| crystal | space group | method | result |
|---|---|---|---|
| orthorhombic ThReB4 | Cmmm | r²SCAN+rVV10 | cell volume (Z = 4) 266.2 Å³ |
| monoclinic Sc4In4AlGaN10 | Pm | PET-MAD-S 1.6 (machine-learned potential) | unit cell volume 225.7 Å³; number of formula units Z 1 |
| tetragonal BaCa4Cd | P4/mmm | SOGGA | cell volume V 231.7 Å³; number of atoms in the cell 6; volume per atom 38.62 Å³ |
| CsCl-type ScAg | - | LDA | unit-cell volume 37.16 Å³; number of formula units Z 1 |
| orthorhombic ZrPtZnIn | Imm2 | r²SCAN | unit cell volume 143.1 Å³; number of atoms in the cell 8 |
| cubic Zn | I-43d | optB88-vdW | unit cell volume 186.5 Å³; number of atoms in the cell 12 |
| orthorhombic NaCr2O4 | Pnma | PBE+U | cell volume V (28 atoms) 289.5 Å³ |
| hexagonal LaRu | P63/mmc | MS-PBEl | unit-cell volume (4 atoms) 101.6 Å³; volume per atom 25.40 Å³ |
| hexagonal K2NiCl6 | P63mc | r²SCAN+rVV10 | unit cell volume 423.2 Å³; number of atoms in the cell 18; volume per atom 23.51 Å³ |
| orthorhombic Y2Ir2Ag | Immm | r²SCAN | cell volume 207.4 Å³; number of atoms in the cell 10 |
| orthorhombic LaZrCu | Cmcm | PBEsol | conventional cell volume (Z = 4) 267.5 Å³; volume per atom 22.29 Å³ |
| hexagonal Ta3In | P63/mmc | r²SCAN | unit cell volume 150.6 Å³; number of atoms in the cell 8; volume per atom 18.82 Å³ |